Calculated properties

formula  space group  case  theory  result
magnesium tin oxide MgSnO3  No. 62  -  DFT-r2SCAN  main component V_zz of the EFG tensor at Mg -1.91 ×10²¹ V/m²; asymmetry parameter η of the Mg EFG tensor 0.05; unsigned quadrupole coupling constant (QCC) of Mg 9.20 MHz; highest-frequency Mg NQR line 2.76 MHz; main component V_zz of the EFG tensor at Sn 6.75 ×10²¹ V/m²; asymmetry parameter η of the Sn EFG tensor 0.23
W-Ni-Pt compound WNi4Pt3  No. 12  -  DFT-r2SCAN  calculated band gap with SOC 0.00 eV
Ti-Mn-Pt compound Ti3MnPt12  No. 123  -  DFT-r2SCAN  average QTAIM atomic volume of Ti 8.7 Å^3; average QTAIM atomic volume of Mn 9.9 Å^3; average QTAIM atomic volume of Pt 17.1 Å^3
cobalt gallium carbide Co5GaC2  No. 71  -0.5% isotropic strain within the (001) plane  DFT-PBEsol  cell parameter a 2.806 Å; unit-cell parameter b 4.927 Å; c-axis lattice parameter 10.77 Å; mass per unit volume 8.667 g cm⁻³; mean distance to the closest neighbouring atom 2.004 Å; shortest C–X distance (X in the first shell) 1.902 Å
TiO  P-6m2  -  r2SCAN+U  interband imaginary permittivity ε″ at 0.5 eV 9.2; interband imaginary permittivity ε″ at 0.75 eV 7.0; interband imaginary permittivity ε″ at 1 eV 6.9; interband imaginary permittivity ε″ at 1.25 eV 12; interband imaginary permittivity ε″ at 1.5 eV 17; interband imaginary permittivity ε″ at 2 eV 25
Sr2MgAu2  C2/m  -  DFT-r2SCAN  modulus of rigidity (G) 13.9 GPa; Young modulus 36.9 GPa; Poisson's ratio σ 0.33; mass per unit volume 6.98 g cm⁻³; bulk modulus under hydrostatic loading 31.7 GPa; universal anisotropy index A^U 3.4
Ca4As2ClI  No. 166  -  DFT-HSE06  calculated direct gap E_g,dir 2.381 eV; directionally averaged hole effective mass (harmonic mean) 0.599 m_0; G_H 18.73 GPa; VRH Young's modulus 47.25 GPa; single-crystal elastic constant C11 69.13 GPa; single-crystal elastic constant C12 22.94 GPa
Ba4Ag3Ga  Pmm2  (001) surface, ending in Ba over Ga and, on the other side, ending in Ba over Ag  DFT-r2SCAN  surface energy averaged over both terminations 0.32 J/m^2; isotropic part of the mean tensile surface stress 0.7 N/m
magnesium manganese tungsten oxide Mg2MnWO6  No. 14  -  PET-OMat-S (machine-learned potential)  G_H 61.54 GPa; VRH Young's modulus 159.6 GPa; highest zone-center phonon frequency of the computed cell 770.6 cm^-1; ν_VRH 0.297; aggregate compressional wave velocity V_P 6.116 km s⁻¹; transverse sound velocity v_t of the polycrystalline aggregate 3.287 km s⁻¹
AcZn2  P63/mmc  -  DFT-r2SCAN  modulus of rigidity (G) 24 GPa; Young modulus 63 GPa
Cs2CO3  No. 14  -  DFT-r2SCAN  root-mean-square displacement of cesium atoms along a at 298 K 0.169 Å; r.m.s. amplitude of vibration of cesium parallel to the b axis at 298 K 0.163 Å; root-mean-square displacement of cesium along the c axis at 298 K 0.177 Å; root-mean-square displacement of carbon atoms along a at 298 K 0.148 Å; r.m.s. amplitude of vibration of carbon parallel to the b axis at 298 K 0.139 Å; root-mean-square displacement of carbon along the c axis at 298 K 0.168 Å
Bi2O2S  No. 164  -  PET-OMat-S (machine-learned potential)  average volume per atom 18.8 Å3/atom